Simulation summary

MgZr2P3Cl (P4/mmm) / DFT (PBEsol) / unit cell volume (Z = 1) 140.0 Å³
Al4Sb3P (P-43m) / hybrid DFT (HSE06) / unit cell volume (8 atoms) 215.0 Å³ / volume per atom 26.87 Å³
Sn4Se3S3 (P2/m) / DFT-LDA / unit cell volume 230.5 Å³ / number of formula units Z 1
CuInTe2 (I-42d) / DFT (r2SCAN) / unit cell volume (Z = 4) 485.0 Å³
GdVO4 (P4/nbm) / PET-OMat-S (machine-learned potential) / unit cell volume 150.0 Å³ / number of atoms in the cell 12
Sn3S4Se2 (P3m1) / DFT-LDA / unit cell volume (9 atoms) 204.3 Å³
YNiRuSi2 (I-4m2) / DFT (r2SCAN) / unit cell volume 155.7 Å³ / number of formula units Z 2
GaAl3 (Cmmm) / DFT (PBEsol) / unit cell volume 131.1 Å³ / number of formula units Z 2
Y2Rh2Si (C2/c) / DFT (r2SCAN) / unit cell volume (Z = 4) 389.2 Å³
Sn7Si (P-43m) / PET-OMat-S (machine-learned potential) / unit cell volume 275.7 Å³ / number of atoms in the cell 8
Sr3SnO4 (Pa-3) / DFT (r2SCAN) / unit cell volume 1098 Å³ / number of formula units Z 8
EuNiAl4Si2 (P4/mmm) / DFT (r2SCAN) / unit cell volume 137.3 Å³ / number of atoms in the cell 8
Ag2ZnSnTe4 (I-4) / DFT (r2SCAN) / unit cell volume (Z = 2) 515.2 Å³
Ni2CuSi4 (R-3m) / DFT (r2SCAN) / unit cell volume (hexagonal axes) 276.4 Å³ / number of atoms in the cell 21
Cu4P6N12O (I-43m) / DFT (r2SCAN) / unit cell volume 508.5 Å³ / number of atoms in the cell 46
MgCd2O3 (P3m1) / DFT (PBE) / unit cell volume (Z = 2) 185.1 Å³